First-principles data

PBEsol gives tetragonal Ag2Cs3I (P4/mmm, no. 123) a unit cell volume of 255.9 Å³ and a number of formula units Z of 1.

r²SCAN predicts that monoclinic Zn2CaCs2SeS3 (Cm, no. 8) has a unit cell volume (Z = 2) of 495.8 Å³.

PBEsol predicts that YAlO3 (R32) has a unit cell volume (hexagonal axes, 30 atoms) of 339.4 Å³ and a volume per atom of 11.31 Å³.

r²SCAN predicts that monoclinic Sc2CuKS4 (P2_1/m, no. 11) has a conventional cell volume (Z = 2) of 330.6 Å³.